{"compound": "Co4Al3Ge", "space_group": "P4/mmm", "system": "-3% biaxial strain in the (001) plane", "method": "LDA", "magnetic moment [Bohr magnetons per atom]": 0.00}
{"compound": "Ta7Ni3O19", "space_group": "P6_3/m, No. 176", "method": "r²SCAN", "remark": "the magnetic order is undecided", "magnetic moment [Bohr magnetons per atom]": 0.10}
{"compound": "Ni7Ge", "space_group": "Pmm2", "method": "MS1", "magnetic moment [Bohr magnetons per atom]": 0.52}
{"compound": "MnCl3 (manganese trichloride)", "space_group": "C2/c, No. 15", "method": "r2SCAN+U+rVV10", "magnetic moment [Bohr magnetons per atom]": 0.00}